| Compound | Symmetry | Method | Remark | Result |
|---|---|---|---|---|
| rhombohedral AlGaO3 | R-3, no. 148 | PBEsol | - | unit cell volume (hexagonal axes) 274.2 Å³; number of atoms in the cell 30; volume per atom 9.139 Å³ |
| rhombohedral Cd3CoMg2 | R-3m, no. 166 | MACE-MPA-0 (machine-learned potential) | - | unit cell volume (hexagonal axes, Z = 3) 359.2 Å³ |
| CuCo7As16O48 | C2/m | HSE06 | - | unit cell volume (144 atoms) 1426 Å³ |
| trigonal Be2CdSe4Zn | P3m1, no. 156 | r2SCAN | - | unit cell volume 170.4 Å³; number of atoms in the cell 8 |
| LaAgSb2 | P4/nmm | SCAN | - | unit cell volume 211.0 Å³; number of atoms in the cell 8 |
| trigonal AlNi | P-3m1, no. 164 | EAM (force field) | doubtful: it relaxed to a cell whose proportions differ from the given one's by over 8% | unit cell volume 54.79 Å³; number of atoms in the cell 4; volume per atom 13.70 Å³ |
| tetragonal Ba4Bi2O | I4/mmm, no. 139 | r2SCAN | - | unit cell volume (14 atoms) 526.1 Å³ |
| orthorhombic BiIO4 | Pca21, no. 29 | r2SCAN+rVV10 | - | unit cell volume 353.0 Å³; number of atoms in the cell 24; volume per atom 14.71 Å³ |
| Mg3ZnSeS3 | Cm | PET-OMAD-S (machine-learned potential) | - | unit cell volume 360.6 Å³; number of formula units Z 2 |
| hexagonal O9Pb4Ta2 | P63/m, no. 176 | r2SCAN+rVV10 | - | unit cell volume (30 atoms) 478.5 Å³ |
| trigonal Mg2O7Rb2Si2 | P-31m, no. 162 | r2SCAN | - | unit cell volume 154.6 Å³; number of atoms in the cell 13; volume per atom 11.89 Å³ |
| trigonal Cl6HgInTl | P312, no. 149 | LDA | doubtful: it relaxed to a cell whose proportions differ from the given one's by over 8% | unit cell volume 248.6 Å³; number of formula units Z 1 |
| rhombohedral NbTe2 | R-3m, no. 166 | r2SCAN+rVV10 | - | unit cell volume (hexagonal axes) 248.8 Å³; number of atoms in the cell 9 |
| trigonal Mg2O3Zn | P-3m1, no. 164 | MACE-MPA-0+D3(BJ) (machine-learned potential) | - | unit cell volume (Z = 1) 57.27 Å³ |
| hexagonal AgAl3Ca3Si2 | P-62m, no. 189 | r2SCAN | - | unit cell volume (Z = 1) 185.4 Å³ |
| tetragonal As2In5N3 | I4/mmm, no. 139 | PBEsol | - | unit cell volume (Z = 2) 349.9 Å³ |